DFT results

compound & space group & theory & remark & total magnetic moment per formula unit [μB] \\
\hline
LuPdAu & I4mm & DFT-r2SCAN & - & 0.00 \\
Ta3W2Rh3Si4 & Pm & DFT-r2SCAN & - & 0.00 \\
rock-salt AgBr & - & r2SCAN+rVV10 & - & 0.00 \\
TiBH & Cmcm, No. 63 & DFT-r2SCAN & - & 0.00 \\
Y8C3OS4 & R-3m, No. 166 & DFT-r2SCAN & - & 0.00 \\
MnNi6Zn & P4/mmm, No. 123 & DFT-r2SCAN & - & 6.66 \\
Zr3Ti2Ge3 & P6_3/mcm, No. 193 & DFT-r2SCAN & - & 0.00 \\
VSe & P6_3/mmc, No. 194 & DFT-PBEsol & other calculations of this phase find no net moment & 2.05 \\
CuGe3 & Pmma & DFT-r2SCAN & - & 0.00 \\
Cu3Sn2Si3P6 & I-43m & r2SCAN+rVV10 & - & 0.00 \\
VOBr2 & Immm, No. 71 & HISS & other calculations of this phase find no net moment & 1.0 \\
Li4CrO5 & C2/c, No. 15 & DFT-r2SCAN & - & 0.00 \\
ScZrZn2 & Fm-3m & DFT-PBEsol & - & 0.00 \\
SrZn2OS2 & Pmn2_1, No. 31 & DFT-PBE & - & 0.00 \\
InS & R-3m, No. 166 & DFT-r2SCAN & - & 0.00 \\
Zr3O5Se & Pmmn, No. 59 & r2SCAN+rVV10 & - & 0.00 \\
Co2Fe4TeSe5 & P-6m2 & DFT-r2SCAN & - & 0.00 \\
NaGe3SbTe5 & R3m, No. 160 & r2SCAN+rVV10 & - & 0.00 \\
Ge7Se12F4 & P-4 & HSE06+D3 & - & 0.00 \\
PrCoSi & P4/nmm & LDA+SOC & 4f moments left out & 0.19 \\
Rb2KCrO4 & P-1, No. 2 & r2SCAN+U & the magnetic order is undecided & 1.00 \\
Co6Ni2Si3Ge & Pm, No. 6 & DFT-r2SCAN & another spin order may be lower & 4.71 \\
Sc4TiCu5 & P4/mmm & DFT-r2SCAN & - & 1.2 \\
Ir2CoNi & C2/m, No. 12 & LDA (VWN) & - & 2.19 \\